| Crystal | Space group | Method | Formation energy relative to the convex hull [meV per atom] | E_coh [eV/atom] | Density of states at the Fermi level [per eV per atom] | γ_bare [mJ/(mol K²)] | Mass per unit volume [g/cm3] | ΔHf (incl. SOC) [eV/atom] |
|---|---|---|---|---|---|---|---|---|
| Y2Rh4Sn3 | #64 | r2SCAN | 40 | 5.21 | 0.57 | 11.97 | 8.96 | -0.785 |